Simulation summary

We ran SOGGA on LaSrSi2 (Pmc2_1, orthorhombic) and found that its unit cell volume is 201.9 Å³ and its number of atoms in the cell is 8.
When Pb2Mo (I4/mcm, tetragonal) is calculated with LDA, the cell volume V is 255.7 Å³ and the number of atoms in the cell is 12.
When MgAu2Al (P63/mmc) is calculated with BLYP, the cell volume is 153.9 Å³ and the number of formula units Z is 2.
When FeNa3N2 (Ia-3, cubic) is calculated with r²SCAN, the volume of the unit cell is 1214 Å³ and the number of atoms in the cell is 96.